First-principles data

formula	symmetry	method	result
NaRhGe	I-42m	r2SCAN	cell volume V (Z = 8) 449.0 Å³; volume per atom 18.71 Å³
GaLiSn	P63mc	r2SCAN	unit cell volume (6 atoms) 125.5 Å³; volume per atom 20.91 Å³
C12H16Cl2AuN4O2	P-1	HSE06+D3(BJ)	unit-cell volume (Z = 1) 376.4 Å³
RaMn2F6	P-31m	r2SCAN+U	unit cell volume 156.3 Å³; number of atoms in the cell 9